Simulation summary

Sc2WFeOs4B2 [P4/mbm, No. 127]
functional: DFT-r2SCAN
rigidity modulus: 140 GPa
Young's modulus E: 358 GPa

Ca5Sn2Te2 [Cmce, No. 64]
functional: r²SCAN+rVV10
rigidity modulus: 28.3 GPa
Young's modulus E: 69.3 GPa
Poisson's ratio ν: 0.23
density: 4.22 g/cc
bulk modulus: 42.0 GPa
universal anisotropy index A^U: 0.11

La2MnCuAs2O2 [P-4m2, No. 115]
functional: DFT-r2SCAN
rigidity modulus: 40.8 GPa
Young's modulus E: 104 GPa
Poisson's ratio ν: 0.28
density: 6.43 g/cc
bulk modulus: 76.5 GPa
universal anisotropy index A^U: 0.63

Mg3Ag2 [I4/mmm, No. 139]
functional: r²SCAN+rVV10
rigidity modulus: 32 GPa
Young's modulus E: 81 GPa

MnIr3 [P6_3/mmc, No. 194]
functional: DFT-r2SCAN
rigidity modulus: 132 GPa
Young's modulus E: 342 GPa

Ca2CuAlAs2Se [P2/m, No. 10]
functional: DFT-r2SCAN
rigidity modulus: 40 GPa
Young's modulus E: 99 GPa

FePd6 [C2/m, No. 12]
functional: DFT-r2SCAN
rigidity modulus: 61 GPa
Young's modulus E: 165 GPa

CuP2Se [C2/m, No. 12]
functional: DFT-r2SCAN
rigidity modulus: 16 GPa
Young's modulus E: 42 GPa

ordered Hf0.5Ti0.5P [P-3m1, No. 164]
functional: DFT-r2SCAN
rigidity modulus: 93.6 GPa
Young's modulus E: 231 GPa
Poisson's ratio ν: 0.24
density: 7.14 g/cc
bulk modulus: 145 GPa
universal anisotropy index A^U: 0.52

Y2Pd2O7 [Fd-3m, No. 227]
functional: DFT-r2SCAN
rigidity modulus: 102 GPa
Young's modulus E: 261 GPa
Poisson's ratio ν: 0.28
density: 6.40 g/cc
bulk modulus: 200 GPa
universal anisotropy index A^U: 0.03

SrAuAl6 [P4/mmm, No. 123]
functional: DFT-r2SCAN
rigidity modulus: 44.3 GPa
Young's modulus E: 111 GPa
Poisson's ratio ν: 0.26
density: 4.54 g/cc
bulk modulus: 75.7 GPa
universal anisotropy index A^U: 0.45

Zr4V5Mo3 [P-6m2, No. 187]
functional: DFT-PBEsol
rigidity modulus: 32 GPa
Young's modulus E: 90 GPa

SrMgPd2Si2 [P-3m1, No. 164]
functional: DFT-r2SCAN
rigidity modulus: 41.9 GPa
Young's modulus E: 107 GPa
Poisson's ratio ν: 0.28
density: 5.43 g/cc
bulk modulus: 81.0 GPa
universal anisotropy index A^U: 0.87

Ag2HfF6 [P21/c]
functional: DFT-r2SCAN
rigidity modulus: 5.2 GPa
Young's modulus E: 14.3 GPa
Poisson's ratio ν: 0.36
density: 5.56 g/cc
bulk modulus: 15.6 GPa
universal anisotropy index A^U: 1.1

Zr6MnFe5 [Immm, No. 71]
functional: DFT-r2SCAN
rigidity modulus: 41.2 GPa
Young's modulus E: 109 GPa
Poisson's ratio ν: 0.32
density: 7.15 g/cc
bulk modulus: 101 GPa
universal anisotropy index A^U: 0.33

BiMgZnO2(AsO4) [P2_1/m, No. 11]
functional: DFT-r2SCAN
rigidity modulus: 41 GPa
Young's modulus E: 109 GPa

Mg2TiAl5 [I4/mmm, No. 139]
functional: DFT-r2SCAN
rigidity modulus: 47.1 GPa
Young's modulus E: 119 GPa
Poisson's ratio ν: 0.26
density: 2.83 g/cc
bulk modulus: 83.9 GPa
universal anisotropy index A^U: 0.73

ScNi2Ge [Fm-3m, No. 225]
functional: DFT-r2SCAN
rigidity modulus: 28 GPa
Young's modulus E: 80 GPa

SrCoOSe [P6_3mc, No. 186]
functional: DFT-r2SCAN
rigidity modulus: 31.3 GPa
Young's modulus E: 80.6 GPa
Poisson's ratio ν: 0.29
density: 5.01 g/cc
bulk modulus: 62.7 GPa
universal anisotropy index A^U: 0.08

Hf3Al4C6 [R-3m]
functional: DFT-r2SCAN
rigidity modulus: 151 GPa
Young's modulus E: 363 GPa

Sr5Fe4WO15 [C2/m, No. 12]
functional: r²SCAN+U
rigidity modulus: 86.1 GPa
Young's modulus E: 219 GPa
Poisson's ratio ν: 0.27
density: 6.03 g/cc
bulk modulus: 162 GPa
universal anisotropy index A^U: 0.27

CaPtTeO6 [P-31c, No. 163]
functional: DFT-r2SCAN
rigidity modulus: 56.2 GPa
Young's modulus E: 145 GPa
Poisson's ratio ν: 0.29
density: 6.48 g/cc
bulk modulus: 102 GPa
universal anisotropy index A^U: 0.70

NbReSi [Ima2]
functional: DFT-r2SCAN
rigidity modulus: 114 GPa
Young's modulus E: 299 GPa
Poisson's ratio ν: 0.31
density: 11.4 g/cc
bulk modulus: 256 GPa
universal anisotropy index A^U: 0.92

BiAlO3 [P2_1/c, No. 14]
functional: DFT-r2SCAN
rigidity modulus: 29.5 GPa
Young's modulus E: 74.5 GPa
Poisson's ratio ν: 0.26
density: 6.80 g/cc
bulk modulus: 30.8 GPa
universal anisotropy index A^U: 7.6
experiment: BiAlO3 (perovskite, R3c): density = 8.201 g/cm³ (from unit-cell volume)